Sb₂Br₉ [#164]
functional: r2SCAN+rVV10
density of states at the Fermi level with spin-orbit coupling: 0.29 per eV per atom

pyrochlore Tm₂Ti₂O₇
functional: r2SCAN
titanium electric field gradient (Vzz): 5.17 ×10²¹ V/m²
η of the EFG at Ti: 0.00
magnitude of the Ti quadrupole coupling constant: 30.9 MHz
highest pure quadrupole resonance frequency of titanium: 6.61 MHz

MgCuO₂ [#67], under uniaxial strain of -3% in the [010] direction
functional: SevenNet-0 (machine-learned potential)
lowest optical phonon frequency at Γ (imaginary shown as negative): 113.1 cm-1

ReAu₃Cu [#15], (100)-plane biaxial strain: -2%
functional: HSE12s
theoretical energy band gap: 0.0 eV

Nb₂PdPt [#65]
functional: r2SCAN
modulus of rigidity (G): 99.5 GPa
Young's modulus: 261 GPa
Poisson's ratio (μ): 0.31
mass density: 12.5 g/cm³
modulus of hydrostatic compression: 227 GPa
universal elastic anisotropy (AU): 1.6

tetragonal CsAuBr₃ perovskite
functional: HSE06 + spin-orbit coupling
equilibrium electron-hole pair density of the undoped crystal at 600 K: 6.9e+16 cm^-3
equilibrium electron-hole pair density of the undoped crystal at 900 K: 1.3e+18 cm^-3

Hf₂N [#58]
functional: r2SCAN
modulus of rigidity (G): 119 GPa
Young's modulus: 298 GPa
Poisson's ratio (μ): 0.25
mass density: 13.4 g/cm³
modulus of hydrostatic compression: 199 GPa
universal elastic anisotropy (AU): 0.57

vertical Bi₂Te₂Se/MoTeS heterostructure of monolayers
functional: r2SCAN+rVV10
E_bind: 15.7 meV/Å^2
interfacial distance: 3.48 Å
interfacial dipole step ΔV: -0.103 eV

Mg₂ZnSe₂S [#36], N substitutional on S (NS), in the growth environment that most promotes this defect
functional: r2SCAN with HSE06 band edges
remark: further charges may be stable
E_form (EF at midgap): 1.54 eV

NaNd2IrO6 [P21/c]
functional: r2SCAN
remark: without LO-TO splitting
highest Γ-point phonon frequency: 685 cm-1

NiSnO3 [R-3], -0.75% uniaxial strain along [11-20]
functional: HSE06
lowest optical phonon frequency at Γ (imaginary shown as negative): 150.0 cm-1

LaLuK₂F₈ [#123], 1:1 superlattice
functional: SevenNet-l3i5 (machine-learned potential)
E_form: -3.8 eV/atom

Sr₂InS₄ [#2]
functional: r2SCAN+rVV10 shifted to the HSE06 gap
long-wavelength limit of the optical refractive index n∞: 2.22
clamped-ion dielectric permittivity ε(∞): 4.95
optical constant n at 589 nm: 2.32
long-wavelength Δn: 0.057
birefringence Δn at 589 nm: 0.065
reciprocal dispersive power: 17

Rb₂TlScF₆ [#148]
functional: r2SCAN
3d orbital population per Sc atom (occupied states): 1.1
barycentre of the filled part of the Sc 3d band referenced to the valence band edge Ev: -3.11 eV
2p orbital population per F atom (occupied states): 5.7
barycentre of the filled part of the F 2p band referenced to the valence band edge Ev: -2.48 eV

AgPd₄Te₈ [#216]
functional: r2SCAN+rVV10
interband ε2 at 0.5 eV: 22
interband ε2 at 0.75 eV: 31
interband ε2 at 1 eV: 24
interband ε2 at 1.25 eV: 30
interband ε2 at 1.5 eV: 26
interband ε2 at 2 eV: 15

Ni₅RuRh₄ [#12]
functional: r2SCAN
plasma frequency: 4.43 eV
r.m.s. Fermi speed: 3.08 ×10⁵ m/s
interconnect figure of merit ρλ: 8.67 ×10⁻¹⁶ Ω m²
minimum unscreened plasma frequency: 3.86 eV
max. plasma freq.: 4.87 eV
resistivity scaling figure of merit ρλ for the best axis: 7.41 ×10⁻¹⁶ Ω m²